Calculated properties

Within r2SCAN + SOC, Sc4FePt3 (space group P4/mmm) is found to have a spin magnetisation of 0.10 T. Within r2SCAN + SOC, tetragonal WMnIr₆ (space group No. 123) is found to have a spin magnetisation of 0.36 T. tetragonal ScCo₄Sn₆ (space group No. 121) was studied in r2SCAN + SOC, where its spin magnetisation equals 0.08 T. tetragonal Fe₃Co₄Pt (space group No. 123) was studied in r2SCAN + SOC, where its spin magnetisation equals 2.02 T. Within r2SCAN + SOC, tetragonal WMnNi₁₄ (space group No. 123) is found to have a spin magnetisation of 0.74 T. Within r2SCAN + SOC, rhombohedral Y₂ZrFe₉ (space group No. 166) is found to have a spin magnetisation of 1.21 T. V2MnCo9 (space group P4/mmm) was studied in r2SCAN + SOC, where its spin magnetisation equals 1.15 T. In experiments on Cu2MnAl (Fm-3m), the saturation magnetisation is 0.912 T (low temperature, T to 0 K). Within r2SCAN + SOC, L21 Cu₂MnAl is found to have a spin magnetisation of 0.85 T. tetragonal Fe₃Pd₁₂Al (space group No. 123) was studied in r2SCAN + SOC, where its spin magnetisation equals 0.68 T. CsCr(CO3)2 (space group R-3) was studied in r2SCAN + SOC, where its spin magnetisation equals 0.25 T. cubic Mn₂WAl (space group No. 225) was studied in r2SCAN + SOC, where its spin magnetisation equals 1.07 T. Within r2SCAN + SOC, cubic Hf₄Mn₇Ge₆ (space group No. 229) is found to have a spin magnetisation of 0.58 T. Within r2SCAN + SOC, triclinic Co₄Ni₇Rh (space group No. 2) is found to have a spin magnetisation of 1.21 T. Zr6TiRh5 (space group Immm) was studied in r2SCAN + SOC, where its spin magnetisation equals 0.14 T. In experiments on Ni0.6Co0.4 (alloy, fcc, Fm-3m), the saturation magnetisation is 1.16 T. Within r2SCAN + SOC, tetragonal Co₂Ni₃ (space group No. 139) is found to have a spin magnetisation of 1.27 T. Fe2NiRh (space group Pmmm) was studied in r2SCAN + SOC, where its spin magnetisation equals 1.87 T. Within r2SCAN + SOC, MgNiRh4In2 (space group P4/mmm) is found to have a spin magnetisation of 0.23 T. Within r2SCAN + SOC, orthorhombic Cs₃VCl₆·4H₂O (space group No. 71) is found to have a spin magnetisation of 0.05 T. NaV2O4 (space group C2/c) was studied in r2SCAN + SOC, where its spin magnetisation equals 0.42 T. Within r2SCAN + SOC, Cr2MnNi9 (space group P4/mmm) is found to have a spin magnetisation of 1.11 T. Within r2SCAN + SOC, tetragonal ZrCoRu₂C (space group No. 123) is found to have a spin magnetisation of 0.21 T. Within r2SCAN + SOC, tetragonal NbCo₉Al₂ (space group No. 123) is found to have a spin magnetisation of 1.15 T. Within r2SCAN + SOC, tetragonal Fe₇SnN₂ (space group No. 123) is found to have a spin magnetisation of 1.81 T. Within r2SCAN + SOC, tetragonal LaCo₄Ga₈ (space group No. 139) is found to have a spin magnetisation of 0.32 T. hexagonal TiCrGaC (space group No. 187) was studied in r2SCAN + SOC, where its spin magnetisation equals 0.40 T. Within r2SCAN + SOC, NiRh5Ga4 (space group P4/mmm) is found to have a spin magnetisation of 0.15 T. Within r2SCAN + SOC, Ca2Ni17 (space group R-3m) is found to have a spin magnetisation of 0.52 T. Within r2SCAN + SOC, Fe2SbAs3 (space group Pm) is found to have a spin magnetisation of 0.11 T. tetragonal CrCo₃ (space group No. 139) was studied in r2SCAN + SOC, where its spin magnetisation equals 0.33 T. Within r2SCAN + SOC, tetragonal VNi₉In₂ (space group No. 123) is found to have a spin magnetisation of 0.06 T. Within r2SCAN + SOC, tetragonal Fe₂Pd₃Ag (space group No. 123) is found to have a spin magnetisation of 0.99 T. Within r2SCAN + SOC, orthorhombic Ni₂Pd₂Cu (space group No. 65) is found to have a spin magnetisation of 0.34 T.